Calculated properties

CuGa3P2Se2 [P-4m2], neutral Ga vacancy, site 2f at 0.5 0.5 0.26, Ga-rich by r²SCAN -> unrelaxed formation energy 3.19 eV
orthorhombic O4 P1 Rh1 [Imma], neutral missing P atom (V_P), 8g site at (0.25, 0.58, 0.25), under P-rich conditions by r²SCAN -> unrelaxed formation energy 12.06 eV, change of net moment 3 μB
In2AlAs3 [I-4m2], neutral As vacancy, site 2c at 0 0.5 0.25, As-rich by r2SCAN+rVV10 -> unrelaxed formation energy 3.25 eV
cubic Sc2O3 [Ia-3], neutral O vacancy, O-rich by r²SCAN -> unrelaxed formation energy 7.06 eV, change of net moment 0.0 μB
orthorhombic Ba3 I2 Si1 [Fddd], neutral missing I atom (V_I), 16g site at (0.12, 0.12, 0.38), under I-rich conditions by r2SCAN+rVV10 -> unrelaxed formation energy 3.80 eV, change of net moment 1 μB
Sr2CdZnO2Se2 [P3m1], neutral O vacancy, site 1c at 2/3 1/3 0.54, O-rich by r²SCAN -> unrelaxed formation energy 4.68 eV, change of net moment 0.0 μB
CaCu5-type ThNi₅, neutral missing Th atom (V_Th), thorium chemical potential at its upper limit by r²SCAN -> unrelaxed formation energy 5.63 eV, change of net moment 2.1 μB
orthorhombic Al3 Pd5 [Pbam], neutral missing Al atom (V_Al), 4h site at (0.16, 0.86, 0.5), Al-rich conditions by r²SCAN -> unrelaxed formation energy 2.27 eV, change of net moment 0.0 μB
orthorhombic Cr6 Ge6 Y1 [Amm2], neutral missing Y atom (V_Y), yttrium chemical potential at its upper limit by r²SCAN -> unrelaxed formation energy 3.44 eV, change of net moment 0.1 μB
rhombohedral BiAlO3 [R3c], neutral O vacancy, O-rich by r²SCAN -> unrelaxed formation energy 5.81 eV, change of net moment 0.0 μB
La4Si2O7Se3 [I41/amd], neutral Si vacancy, Si-rich by r²SCAN -> unrelaxed formation energy 15.14 eV, change of net moment 0.0 μB
orthorhombic As1 S4 Sc5 [Immm], neutral missing S atom (V_S), Wyckoff 4j, x = 0.5, y = 0, z = 0.3, sulfur-rich growth by r²SCAN -> unrelaxed formation energy 4.39 eV, change of net moment 0.0 μB